Mg$_{5}$Rh$_{2}$Pt$_{4}$Sn (P4/mmm), (106) surface by r2SCAN (remark: on (106), with the saddle 0.69 eV below the gas) → barrier to splitting gaseous H2S in r2SCAN 0.00 eV